{"compound": "GaScF6", "space_group": "R-3", "method": "r²SCAN", "unit cell volume (hexagonal axes) [Å³]": 320.9, "number of formula units Z": 3}
{"compound": "AgMgSc4", "space_group": "P4/mmm", "method": "r²SCAN", "cell volume V [Å³]": 137.2, "number of atoms in the cell": 6, "volume per atom [Å³]": 22.86}
{"compound": "ZrNbCN", "space_group": "P4/mmm", "method": "SevenNet-l3i5 (machine-learned potential)", "cell volume [Å³]": 47.56, "number of formula units Z": 1}
{"compound": "V3Sn3Cr2Li4O16", "space_group": "P1", "method": "r²SCAN+U", "unit cell volume [Å³]": 299.0, "number of atoms in the cell": 28}
{"compound": "VTaN", "space_group": "P4/nmm", "method": "PET-OMat-S (machine-learned potential)", "conventional cell volume (Z = 2) [Å³]": 70.54}
{"compound": "GaB4P4Sb", "space_group": "Imm2", "method": "r²SCAN", "unit cell volume (20 atoms) [Å³]": 288.0}
{"compound": "TiVSi2", "space_group": "Cmmm", "method": "r²SCAN", "unit cell volume (8 atoms) [Å³]": 108.7}
{"compound": "AlGa3BP5", "space_group": "R3m", "method": "r²SCANh", "cell volume (hexagonal axes) [Å³]": 556.8, "number of atoms in the cell": 30}
{"compound": "Sb2S3", "space_group": "R-3m", "method": "SevenNet-0+D3(BJ) (machine-learned potential)", "cell volume V (hexagonal axes, 15 atoms) [Å³]": 354.2}
{"compound": "Al2GaSb2As", "space_group": "Imm2", "method": "PBE", "volume of the unit cell [Å³]": 335.0, "number of atoms in the cell": 12}
{"compound": "TlCsP2S6", "space_group": "Imm2", "method": "PBEsol", "unit cell volume [Å³]": 536.5, "number of atoms in the cell": 20}
{"compound": "Nb6C2ON3", "space_group": "Cm", "method": "r²SCAN+SOC", "conventional cell volume (Z = 2) [Å³]": 281.0}
{"compound": "HgZnBeCdTe4", "space_group": "I-4", "method": "r²SCAN", "unit cell volume [Å³]": 476.8, "number of formula units Z": 2}
{"compound": "MnLuSi", "space_group": "Pnma", "method": "r²SCAN", "conventional cell volume [Å³]": 214.2, "number of atoms in the cell": 12}
{"compound": "Ag3Cd", "space_group": "P63/mmc", "method": "r²SCAN", "conventional cell volume [Å³]": 143.7, "number of atoms in the cell": 8, "volume per atom [Å³]": 17.97}
{"compound": "Ni2Si3", "space_group": "P63/mmc", "method": "AM05", "unit cell volume [Å³]": 126.9, "number of atoms in the cell": 10}
{"compound": "Cd3AsI3", "space_group": "Amm2", "method": "r²SCAN+rVV10", "unit cell volume [Å³]": 515.8, "number of atoms in the cell": 14}
{"compound": "VTaSi", "space_group": "Imma", "method": "PBEsol", "cell volume (Z = 4) [Å³]": 168.5}
{"compound": "ZnPdTi2", "space_group": "I4/mmm", "method": "r²SCAN", "cell volume [Å³]": 122.2, "number of atoms in the cell": 8}
{"compound": "Mo7S8", "space_group": "P-1", "method": "r²SCAN", "unit cell volume [Å³]": 538.8, "number of atoms in the cell": 30}
{"compound": "NiRbI3", "space_group": "P63/mmc", "method": "PBE", "unit cell volume [Å³]": 382.3, "number of atoms in the cell": 10}
{"compound": "TiBa2SiO6", "space_group": "Fm-3m", "method": "r²SCAN", "cell volume (40 atoms) [Å³]": 469.2}
{"compound": "PtPdSi4", "space_group": "Fdd2", "method": "HSE06", "volume of the conventional unit cell (48 atoms) [Å³]": 754.5, "volume per atom [Å³]": 15.72}
{"compound": "TlK4F5", "space_group": "I4", "method": "r²SCAN", "cell volume [Å³]": 387.8, "number of formula units Z": 2, "volume per atom [Å³]": 19.39}